Computed values

Ca₂Ir₄ZnSn₃ (space group P-4m2); BLYP; mean density of states in a window of roughly ±0.2 eV centred on E_F: 0.409 states/eV per atom
VCrIr₆ (space group P4/mmm); DFT (LDA); mean density of states in a window of roughly ±0.2 eV centred on E_F: 0.728 states/eV per atom; spin polarisation near the Fermi level: 36.91 %; G_H: 247.8 GPa; VRH-averaged elastic modulus E: 608.1 GPa; elastic constant C11: 735.5 GPa; elastic constant C12: 133.3 GPa
MnFe₂Co₂ (010) (space group Fmmm), slab thickness = 7.9 Å; DFT-PBEsol (remark: doubtful); mean density of states in a window of roughly ±0.2 eV centred on E_F: 1.332 states/eV per atom; spin polarisation near the Fermi level: -38.06 %; largest local spin magnetic moment μ_spin: 2.684 μ_B
VW₂Si₆ (space group Immm), at a pressure of 16 GPa; DFT-r2SCAN; mean density of states in a window of roughly ±0.2 eV centred on E_F: 0.266 states/eV per atom
Sc2SnN, (11-20) film, about 10 Å thick (on the ordered crystal's own axes), with Y for the outermost Sc; DFT-r2SCAN; mean density of states in a window of roughly ±0.2 eV centred on E_F: 0.472 states/eV per atom
Nb₄Ru₃Al (space group P4/mmm); HISS; mean density of states in a window of roughly ±0.2 eV centred on E_F: 0.456 states/eV per atom
Sr₂RhFeSi₂ (space group P-4m2); SCAN; mean density of states in a window of roughly ±0.2 eV centred on E_F: 0.706 states/eV per atom
SrAg₂Al (space group R3m); vdW-DF-cx; mean density of states in a window of roughly ±0.2 eV centred on E_F: 0.556 states/eV per atom; Fermi velocity averaged over the Fermi surface: 6.353 10⁵ m/s
HfCuGaAl (space group Pmmm); DFT-r2SCAN; mean density of states in a window of roughly ±0.2 eV centred on E_F: 0.307 states/eV per atom; Fermi velocity averaged over the Fermi surface: 6.911 10⁵ m/s; G_H: 79.12 GPa; VRH-averaged elastic modulus E: 196.9 GPa; isotropic Poisson ratio (VRH): 0.244; longitudinal wave speed c_L in a polycrystal: 5.104 km s⁻¹
TaCo (space group P4/nmm), on the lattice of TaRh; DFT-r2SCAN; mean density of states in a window of roughly ±0.2 eV centred on E_F: 0.851 states/eV per atom; Fermi velocity averaged over the Fermi surface: 2.638 10⁵ m/s; spin polarisation near the Fermi level: -48.26 %; largest local spin magnetic moment μ_spin: 1.661 μ_B
MgYSn₂ (space group P4/mmm), shear strain of +1.5% between the [001] and [110] directions; rMS-RPBEl; mean density of states in a window of roughly ±0.2 eV centred on E_F: 0.461 states/eV per atom; Fermi velocity averaged over the Fermi surface: 7.151 10⁵ m/s; total energy per atom referenced to zero strain: 0.525 meV atom⁻¹; shear stress component: 0.440 GPa
Mn₂InGe (space group I4mm); HSE12s (remark: doubtful: it relaxed to a cell whose proportions differ from the given one's by over 8%); mean density of states in a window of roughly ±0.2 eV centred on E_F: 0.316 states/eV per atom; spin polarisation near the Fermi level: -9.35 %; largest local spin magnetic moment μ_spin: 4.551 μ_B
Co3Ni2 (space group P4/mmm); BEEF-vdW; mean density of states in a window of roughly ±0.2 eV centred on E_F: 1.163 states/eV per atom; spin polarisation near the Fermi level: -74.29 %; largest local spin magnetic moment μ_spin: 1.742 μ_B
Ti₂Cu₃Ni (space group Cmmm); BEEF-vdW; mean density of states in a window of roughly ±0.2 eV centred on E_F: 1.214 states/eV per atom
AgCu₃ (space group P4/nmm); DFT-PBEsol; mean density of states in a window of roughly ±0.2 eV centred on E_F: 0.289 states/eV per atom
Ni₃C (space group P6₃22), +1.5% equibiaxial strain in (10-10); DFT-r2SCAN; mean density of states in a window of roughly ±0.2 eV centred on E_F: 0.619 states/eV per atom; total energy per atom referenced to zero strain: 3.847 meV atom⁻¹; ⟨σ_∥⟩ (tension positive): 4.226 GPa